[r²SCAN+rVV10] BaInP (space group Pnma): heat capacity Cv at 50 K = 32.1 J/(mol K), heat capacity Cv at 100 K = 54.6 J/(mol K), heat capacity Cv at 200 K = 68.1 J/(mol K), heat capacity Cv at 298 K = 71.7 J/(mol K), heat capacity Cv at 600 K = 74.1 J/(mol K), heat capacity Cv at 1000 K = 74.4 J/(mol K)
[r²SCAN+U] triclinic NiSbF5 (space group P-1): heat capacity Cv at 50 K = 35.0 J/(mol K), heat capacity Cv at 100 K = 76.3 J/(mol K), heat capacity Cv at 200 K = 128.1 J/(mol K), heat capacity Cv at 298 K = 149.1 J/(mol K), heat capacity Cv at 600 K = 167.3 J/(mol K), heat capacity Cv at 1000 K = 172.2 J/(mol K)
[r2SCAN] triclinic BaLa2TeO8 (space group P-1): heat capacity Cv at 50 K = 60 J/(mol K), heat capacity Cv at 100 K = 121 J/(mol K), heat capacity Cv at 200 K = 199 J/(mol K), heat capacity Cv at 298 K = 240 J/(mol K), heat capacity Cv at 600 K = 281 J/(mol K), heat capacity Cv at 1000 K = 292 J/(mol K)
[r2SCAN] Mg2Si (space group Fm-3m): heat capacity Cv at 50 K = 8.7 J/(mol K), heat capacity Cv at 100 K = 33.6 J/(mol K), heat capacity Cv at 200 K = 59.1 J/(mol K), heat capacity Cv at 298 K = 67.2 J/(mol K), heat capacity Cv at 600 K = 72.9 J/(mol K), heat capacity Cv at 1000 K = 74.1 J/(mol K); vs experiment: heat capacity 68.43 J/(mol K) (298.15 K, calorimetry)
[r²SCAN+rVV10] monoclinic CHN5O3 (space group Cc): heat capacity Cv at 50 K = 28 J/(mol K), heat capacity Cv at 100 K = 55 J/(mol K), heat capacity Cv at 200 K = 89 J/(mol K), heat capacity Cv at 298 K = 118 J/(mol K), heat capacity Cv at 600 K = 180 J/(mol K), heat capacity Cv at 1000 K = 216 J/(mol K)
[r²SCAN+rVV10] trigonal ordered MoSe1.5S0.5 (space group P3m1): heat capacity Cv at 50 K = 12.3 J/(mol K), heat capacity Cv at 100 K = 35.4 J/(mol K), heat capacity Cv at 200 K = 59.4 J/(mol K), heat capacity Cv at 298 K = 66.9 J/(mol K), heat capacity Cv at 600 K = 72.9 J/(mol K), heat capacity Cv at 1000 K = 74.1 J/(mol K)
[r²SCAN+rVV10] rhombohedral SnHfO3 (space group R-3): heat capacity Cv at 50 K = 22.0 J/(mol K), heat capacity Cv at 100 K = 47.5 J/(mol K), heat capacity Cv at 200 K = 82.5 J/(mol K), heat capacity Cv at 298 K = 100.0 J/(mol K), heat capacity Cv at 600 K = 117.5 J/(mol K), heat capacity Cv at 1000 K = 122.0 J/(mol K)
[r2SCAN] orthorhombic AgO2F (space group C2221): heat capacity Cv at 50 K = 32.0 J/(mol K), heat capacity Cv at 100 K = 58.4 J/(mol K), heat capacity Cv at 200 K = 79.6 J/(mol K), heat capacity Cv at 298 K = 86.0 J/(mol K), heat capacity Cv at 600 K = 93.6 J/(mol K), heat capacity Cv at 1000 K = 97.2 J/(mol K)
[r2SCAN] tetragonal aluminum monoxycarbide (Al2CO) (space group I-42d): heat capacity Cv at 50 K = 2.4 J/(mol K), heat capacity Cv at 100 K = 16.0 J/(mol K), heat capacity Cv at 200 K = 46.4 J/(mol K), heat capacity Cv at 298 K = 65.6 J/(mol K), heat capacity Cv at 600 K = 88.4 J/(mol K), heat capacity Cv at 1000 K = 95.2 J/(mol K)
[r2SCAN] CrB-type GaSc: heat capacity Cv at 50 K = 12.2 J/(mol K), heat capacity Cv at 100 K = 31.4 J/(mol K), heat capacity Cv at 200 K = 44.0 J/(mol K), heat capacity Cv at 298 K = 47.0 J/(mol K), heat capacity Cv at 600 K = 49.2 J/(mol K), heat capacity Cv at 1000 K = 49.6 J/(mol K)
[r2SCAN] CaIr2P2 (space group P3221): heat capacity Cv at 50 K = 28.0 J/(mol K), heat capacity Cv at 100 K = 63.0 J/(mol K), heat capacity Cv at 200 K = 96.5 J/(mol K), heat capacity Cv at 298 K = 109.5 J/(mol K), heat capacity Cv at 600 K = 120.5 J/(mol K), heat capacity Cv at 1000 K = 123.0 J/(mol K)
[r2SCAN] hexagonal Cu4(NH3)(CN2)2 (space group P63mc): heat capacity Cv at 50 K = 64 J/(mol K), heat capacity Cv at 100 K = 120 J/(mol K), heat capacity Cv at 200 K = 182 J/(mol K), heat capacity Cv at 298 K = 217 J/(mol K), heat capacity Cv at 600 K = 270 J/(mol K), heat capacity Cv at 1000 K = 302 J/(mol K)